- a-(Ta$_2$O$_5$)$_{0.439}$(ZrO$_2$)$_{0.561}$: r2SCAN+rVV10 (remark: a learned potential made the glass) S$_{vib}$ at T = 300 K 2.39 k_B per atom, zero-point vibrational energy 70.6 meV per atom
- Y3SiTe2 [Immm]: r2SCAN+rVV10, harmonic ratio of upper to lower edge energy of the lowest-energy phonon gap with the r2SCAN meta-GGA (taken as 1 if gapless) 1.17, r2SCAN ZPE 27.5 meV per atom, DFT (r2SCAN) vibrational entropy at T = 298 K 220.2 J/(mol K)
- Pr$_3$Pt$_2$ [R$\bar{3}$, rhombohedral]: r²SCAN (remark: 4f levels left out) energy above the convex hull 9 meV per atom, N(E$_F$) 0.91 per eV per atom, bare linear specific-heat coefficient γ$_b$ 10.70 mJ/(mol K²), crystallographic density D$_x$ 9.93 g/cc, formation energy with SOC -0.982 eV/atom
- Y$_2$Sc$_3$Cu$_2$ [C2/m, monoclinic]: r²SCAN energy above the convex hull 53 meV per atom, E$_{coh}$ 4.13 eV/atom, N(E$_F$) 0.69 per eV per atom, bare linear specific-heat coefficient γ$_b$ 11.34 mJ/(mol K²), crystallographic density D$_x$ 4.55 g/cc
- Sr2MoWO6 [C2/m]: PBEsol+DMFT Sommerfeld coefficient γ 20.84 mJ/(mol K²)
- Fe$_2$Pd$_3$Pt [Cmcm, orthorhombic]: r²SCAN energy above the convex hull 16 meV per atom, E$_{coh}$ 4.75 eV/atom, N(E$_F$) 0.49 per eV per atom, bare linear specific-heat coefficient γ$_b$ 6.90 mJ/(mol K²), crystallographic density D$_x$ 12.14 g/cc, formation energy with SOC -0.196 eV/atom
- YAg$_2$F$_5$ [Pnma, orthorhombic]: r²SCAN vib. entropy (50 K) 36.0 J/(mol K), vib. entropy (100 K) 95.2 J/(mol K), vib. entropy (200 K) 192.8 J/(mol K), vib. entropy (298 K) 261.6 J/(mol K), vib. entropy (600 K) 393.6 J/(mol K), vib. entropy (1000 K) 494.4 J/(mol K)
- Rb2MnAlSe4 [Fddd, #70]: r2SCAN+rVV10 energy above the convex hull 74 meV per atom, E$_{coh}$ 3.62 eV/atom, N(E$_F$) 0.28 per eV per atom, bare linear specific-heat coefficient γ$_b$ 5.28 mJ/(mol K²), crystallographic density D$_x$ 3.89 g/cc
- Ni$_7$Si$_3$ [C2/m, monoclinic]: r²SCAN energy above the convex hull 32 meV per atom, E$_{coh}$ 5.12 eV/atom, N(E$_F$) 0.52 per eV per atom, bare linear specific-heat coefficient γ$_b$ 12.4 mJ/(mol K²), crystallographic density D$_x$ 7.76 g/cc
- VMn$_2$Fe [F$\bar{4}$3m, cubic]: r²SCAN energy above the convex hull 121 meV per atom, E$_{coh}$ 3.95 eV/atom, N(E$_F$) 0.97 per eV per atom, bare linear specific-heat coefficient γ$_b$ 9.12 mJ/(mol K²), crystallographic density D$_x$ 6.55 g/cc
- Cs2Ag2VTe4 [C222]: r2SCAN+rVV10 energy above the convex hull 10 meV per atom, E$_{coh}$ 3.23 eV/atom, N(E$_F$) 0.23 per eV per atom, bare linear specific-heat coefficient γ$_b$ 4.86 mJ/(mol K²), crystallographic density D$_x$ 5.49 g/cc, formation energy with SOC -0.683 eV/atom
- RbTaTeO$_6$ [Imma, orthorhombic]: r2SCAN, harmonic, at constant volume C$_v$ (r2SCAN, harmonic, T = 298 K) 170.1 J/(mol K)
- FePt$_3$O$_8$ [P6$_3$mc, hexagonal]: r²SCAN C$_V$ at 50 K 28 J/(mol K), C$_V$ at 100 K 76 J/(mol K), C$_V$ at 200 K 163 J/(mol K), C$_V$ at 298 K 218 J/(mol K), C$_V$ at 600 K 275 J/(mol K), C$_V$ at 1000 K 290 J/(mol K)
- Zr$_4$GaN$_2$ [Cmcm, orthorhombic]: r²SCAN energy above the convex hull 35 meV per atom, E$_{coh}$ 6.40 eV/atom, N(E$_F$) 0.34 per eV per atom, bare linear specific-heat coefficient γ$_b$ 5.60 mJ/(mol K²), crystallographic density D$_x$ 7.01 g/cc
- co-substituted Ni$_3$Ga (Ag on 4/15 Ni sites, Sb on 2/5 Ga sites): r²SCAN (remark: it fails the test of stability) volume change relative to the constituent elements -13.5 %, formation energy -0.0485 eV/atom, formation energy relative to competing phases 0.17 eV/atom
- Ba$_3$RhAg [P2$_1$/m, monoclinic]: r²SCAN energy above the convex hull 59 meV per atom, E$_{coh}$ 3.07 eV/atom, N(E$_F$) 0.61 per eV per atom, bare linear specific-heat coefficient γ$_b$ 7.20 mJ/(mol K²), crystallographic density D$_x$ 5.54 g/cc